DFT results

1. rhombohedral Ba3La3ScSe8 in R-3m: r²SCAN+rVV10 energy above the convex hull 65 meV atom⁻¹, E_coh 5.25 eV atom⁻¹, density of states at the Fermi level 0.35 per eV per atom, bare electronic specific heat coefficient γ 12.3 mJ/(mol K²), mass density 5.15 g/cm^3
2. L12 VPd3, +2.25% [111] uniaxial strain, lateral dimensions fixed: PBEsol+DMFT (remark: not the ground state) electronic specific heat coefficient 76.48 mJ/(mol K²)
3. orthorhombic La5In2 in Ibam: a learned potential, harmonic, on a structure that the potential relaxed and DFT didn't MLIP ratio of the top to the bottom of the first phonon gap (1 if gapless) 1, vibrational zero-point energy calculated with a machine learning force field 14.6 meV atom⁻¹, vibrational entropy at 298 K by a learned potential 360.5 J/(mol K)
4. half-Heusler HoNiBi, element: Ni: r²SCAN, harmonic, at constant volume molar heat capacity at constant volume at 298 K (harmonic, r²SCAN) 72.6 J/(mol K)
5. hexagonal CrRu in P6_3/mmc: DFT (r2SCAN) energy above the convex hull 205 meV atom⁻¹, E_coh 4.69 eV atom⁻¹, density of states at the Fermi level 0.64 per eV per atom, bare electronic specific heat coefficient γ 3.02 mJ/(mol K²), mass density 10.12 g/cm^3
6. Ag2WS4 in P-42m: r²SCAN+rVV10 phonon entropy at 50 K 48.3 J/(mol K), phonon entropy at 100 K 102.2 J/(mol K), phonon entropy at 200 K 186.9 J/(mol K), phonon entropy at 298 K 247.1 J/(mol K), phonon entropy at 600 K 362.6 J/(mol K), phonon entropy at 1000 K 450.1 J/(mol K)
7. tetragonal ScHfZr in I4mm: DFT (r2SCAN) energy above the convex hull 104 meV atom⁻¹, E_coh 5.27 eV atom⁻¹, density of states at the Fermi level 1.48 per eV per atom, bare electronic specific heat coefficient γ 10.50 mJ/(mol K²), mass density 7.42 g/cm^3, energy of formation including the spin-orbit interaction 0.083 eV atom⁻¹
8. SrNi3 in R-3m: PBEsol+DMFT electronic specific heat coefficient 32.196 mJ/(mol K²)